Calculated properties

compound; symmetry; functional; result
BaFeI4; I-42m, no. 121; DFT-r2SCAN; conventional cell volume (12 atoms) 522.8 Å³
hcp lanthanum; -; DFT-PBE; unit cell volume (2 atoms) 75.78 Å³
In6AlAs4Sb3; R3m; DFT-PBE; "cell volume (hexagonal axes) 1329 Å³; number of formula units Z 3; volume per atom 31.65 Å³"
Ta2MoCo5; Pmmm, no. 47; DFT-PBEsol; "volume of the unit cell (8 atoms) 98.58 Å³; volume per atom 12.32 Å³"
HgAlSF; P3m1, no. 156; HSE06+D3; "cell volume 97.59 Å³; number of atoms in the cell 4"
RbSnCl2I; P2_1/m, no. 11; PET-MAD-S 1.6 (machine-learned potential); volume of the conventional unit cell (10 atoms) 369.0 Å³
Pb3SSe2; Immm; DFT-PBEsol; "volume of the conventional unit cell 330.1 Å³; number of atoms in the cell 12"
AuBiSe2; P3m1, no. 156; DFT-PBEsol; "cell volume 114.8 Å³; number of formula units Z 1; volume per atom 28.70 Å³"
Zr4SiAs; Pmc2_1, no. 26; DFT-r2SCAN; "cell volume V 238.2 Å³; number of atoms in the cell 12"
PbSnAs2; R3m, no. 160; DFT (LDA); cell volume V (hexagonal axes, 12 atoms) 391.4 Å³
CuMnF4; C2/m, no. 12; r²SCAN+rVV10; "volume of the unit cell 144.0 Å³; number of atoms in the cell 12"
La2AgSi; Fm-3m, no. 225; PET-OMAD-S (machine-learned potential); unit cell volume (Z = 4) 403.7 Å³
Ag2InAlS2Se2; P1; DFT (LDA); "volume of the unit cell 186.0 Å³; number of atoms in the cell 8"
K2Mn3Br8; R-3m, no. 166; r²SCAN+U+rVV10; unit cell volume (hexagonal axes, Z = 3) 1214 Å³
WNbSi4; P4/nmm, no. 129; r²SCAN-L; "unit-cell volume (12 atoms) 168.9 Å³; volume per atom 14.07 Å³"
In2PbBr2I2; C2/m, no. 12; PET-MAD-S 1.6 (machine-learned potential); "unit cell volume 546.0 Å³; number of formula units Z 2"
SrGd2FeS5; I4/mcm; PBE+U; "unit-cell volume 787.3 Å³; number of atoms in the cell 36"
Na2VO2N; Cmc2_1, no. 36; r²SCAN+rVV10; "volume of the conventional unit cell 333.8 Å³; number of atoms in the cell 24"
HfTi5Pt6; Cmmm; DFT-r2SCAN; volume of the conventional unit cell (Z = 2) 378.5 Å³
Cs2ZrI3Cl3; R3m, no. 160; r²SCAN+rVV10; unit cell volume (hexagonal axes, Z = 3) 1034 Å³
Li8U3N8; I-4m2, no. 119; DFT-r2SCAN; "unit cell volume 518.7 Å³; number of atoms in the cell 38"
BaIn6Bi2; P4/mmm; r²SCAN+rVV10; "unit cell volume 273.2 Å³; number of atoms in the cell 9"
Ba2MgAl3; R-3m; DFT-r2SCAN; "volume of the unit cell (hexagonal axes) 493.0 Å³; number of formula units Z 3; volume per atom 27.39 Å³"
TiCo; Pm-3m; DFT-PBEsol; "unit-cell volume (2 atoms) 25.42 Å³; volume per atom 12.71 Å³"
In3NAs2; Imm2; MACE-MPA-0 (machine-learned potential); "cell volume V 289.3 Å³; number of formula units Z 2"
HgCdSe2; Pmc2_1, no. 26; Stillinger-Weber (force field); volume of the conventional unit cell (8 atoms) 223.3 Å³
Al4P3As; Pmm2, no. 25; PET-OMat-S (machine-learned potential); "unit cell volume 172.0 Å³; number of atoms in the cell 8"
Sr2Au2AsPO8; Amm2; WC; unit cell volume (28 atoms) 405.6 Å³
InGaAl2Sb4; Pmm2, no. 25; DFT-PBE; unit cell volume (8 atoms) 255.0 Å³
rock-salt yttrium monosulfide; Fm-3m, no. 225; SCAN; "cell volume V 168.0 Å³; number of formula units Z 4"
In2BNP2; Cm, no. 8; DFT-HSE06; "cell volume V 203.3 Å³; number of formula units Z 2"
TiMnPt; P2_1/m, no. 11; DFT-r2SCAN; "conventional cell volume 185.8 Å³; number of formula units Z 4; volume per atom 15.48 Å³"